DFT results

crystal  symmetry  theory  remark  result
Al2 Au1 Y2  C2/m, #12  r2SCAN meta-GGA  -  bare Drude plasma energy 2.75 eV; minimum unscreened ħω_p over polarizations 2.06 eV; ħω of the lowest plasmon 13.26 eV; plasmonic figure of merit −ε′/ε″ at 633 nm 0.17; solar absorptance of an opaque sample 45 %; VLT (10 nm film) 35 %
Mn7 Mo8 O48 Sr16 Zr1  P-1, #2  r²SCAN+U  -  shear modulus 63 GPa; E-modulus 165 GPa
H6 Ir1 Rb1 Sr1  F-43m, #216  r2SCAN meta-GGA  -  per-atom electron population of the occupied Rb(4p) states 6.0; DOS-weighted average of E − E_VBM over occupied Rb 4p states -9.10 eV; per-atom electron population of the occupied Ir(5d) states 8.2; DOS-weighted average of E − E_VBM over occupied Ir 5d states -1.00 eV; per-atom electron population of the occupied H(1s) states 1.3; DOS-weighted average of E − E_VBM over occupied H 1s states -2.13 eV
GaP(110) with a V3Pd overlayer  -  r²SCAN with HSE06 band edges  this method failed its lab check  Schottky barrier to the conduction band 0.95 eV; Schottky barrier to the valence band 1.28 eV
C1 N1 Sn2 Zr4  P-3m1, #164  DFT-LDA  doubtful: it includes the strain energy of another functional's geometry  E_f -1.14 eV/atom
LaSAt  R-3m  r²SCAN+rVV10  -  principal EFG component Vzz at the La site 2.95 ×10²¹ V/m²; quadrupole asymmetry parameter for lanthanum 0.00; unsigned quadrupole coupling constant (QCC) of La 14.7 MHz; highest pure quadrupole resonance frequency of lanthanum 3.15 MHz; principal EFG component Vzz at the S site -0.72 ×10²¹ V/m²; quadrupole asymmetry parameter for sulfur 0.00
hexagonal Ta2GaC(0001)/rutile-type CoF2(101) Schottky contact  -  r²SCAN+rVV10 with HSE06 band edges  this method failed a lab check: a barrier's change between two metals on one substrate  Schottky barrier to the conduction band 3.06 eV; Schottky barrier to the valence band 1.90 eV
Im-3m K(110) on P63/mmc InSe(0001)  -  r²SCAN+rVV10  this method failed a lab check: work of separation  ideal work of separation (W_sep) 0.882 J/m2